ReSSe (space group P-6m2, No. 187) / PBE+D3(BJ) / conventional cell volume (6 atoms): 107.2 Å³ / volume per atom: 17.86 Å³
Al4Cu9Sr (space group R3c, No. 161) / r2SCAN / conventional cell volume (hexagonal axes): 1216 Å³ / number of atoms in the cell: 84 / volume per atom: 14.48 Å³
CrV2B6 (space group P6/mmm, No. 191) / revTPSS / conventional cell volume (Z = 1): 68.76 Å³
Si2GeO6 (space group C2, No. 5) / RPBE / conventional cell volume: 245.7 Å³ / number of atoms in the cell: 18
CsLiH2 (space group P4/mmm) / r2SCAN / conventional cell volume: 81.36 Å³ / number of atoms in the cell: 4
rhombohedral sodium azide / LDA / conventional cell volume (hexagonal axes): 161.0 Å³ / number of formula units Z: 3 / volume per atom: 13.42 Å³
NbCoPd (space group Imm2) / PET-OMat-S (machine-learned potential) (remark: doubtful) / conventional cell volume: 88.83 Å³ / number of atoms in the cell: 6
ZrCrCuSe4 (space group Imma, No. 74) / r²SCAN+rVV10 / conventional cell volume (28 atoms): 604.8 Å³
Bi2RbAgS4 (space group C2, No. 5) / PBEsol / conventional cell volume: 461.1 Å³ / number of atoms in the cell: 16
Al2Ir2NiCoTi2 (space group P-4m2, No. 115) / r2SCAN / conventional cell volume: 107.9 Å³ / number of atoms in the cell: 8
SrSc2IrO6 (space group R3) / r2SCAN / conventional cell volume (hexagonal axes): 2890 Å³ / number of formula units Z: 24 / volume per atom: 12.04 Å³
MgBeAs (space group P4/nmm) / r2SCAN / conventional cell volume: 104.6 Å³ / number of formula units Z: 2